Computed values

Compound & Space group & Theory & Result \\
\hline
GaBa$_2$RbTe$_4$ & No. 62 & r2SCAN+rVV10 & unit cell volume 1210 Å³; number of formula units Z 4 \\
TiVSi$_2$ & No. 65 & MS2 & unit cell volume 109.8 Å³; number of atoms in the cell 8 \\